Simulation summary

CuRuY (Imma), -1% biaxial strain in the (001) plane; HSE06; electronic density of states near the Fermi level (within about 0.2 eV): 0.438 states/eV per atom; strain energy per atom: 2.264 meV atom⁻¹; ⟨σ∥⟩ (tension positive): -2.184 GPa
Mo₂ScB₄ (Immm); r²SCAN+rVV10+SOC; electronic density of states near the Fermi level (within about 0.2 eV): 0.217 states/eV per atom
ordered Mg₀.₅Zn₀.₅CuGa (P-3m1); BEEF-vdW; electronic density of states near the Fermi level (within about 0.2 eV): 0.286 states/eV per atom
Li₃Ni (P4/mmm); HSE06 (remark: doubtful: it relaxed to a cell whose proportions differ from the given one's by over 8%); electronic density of states near the Fermi level (within about 0.2 eV): 0.374 states/eV per atom; mean Fermi velocity ⟨vF⟩: 7.645 10⁵ m/s; GH: 9.00 GPa; VRH Young's modulus: 24.26 GPa; elastic stiffness coefficient c11: 47.34 GPa; elastic stiffness coefficient c12: 7.48 GPa
Zn₃Mn₂Zr (P4/mmm); LDA (remark: not the ground state); electronic density of states near the Fermi level (within about 0.2 eV): 0.648 states/eV per atom; spin polarization near the Fermi level: 0.39 %; maximum spin magnetic moment on a single atom: 2.794 Bohr magnetons
ScLa2Y (P4/mmm); LDA; electronic density of states near the Fermi level (within about 0.2 eV): 1.384 states/eV per atom; mean Fermi velocity ⟨vF⟩: 3.044 10⁵ m/s
Zn₂Pt₄YCa (P-6m2); HSE06; electronic density of states near the Fermi level (within about 0.2 eV): 0.332 states/eV per atom
GeSb₂Se₂Te₂ (R-3m), at 0.5 GPa; r²SCAN; electronic density of states near the Fermi level (within about 0.2 eV): 0.451 states/eV per atom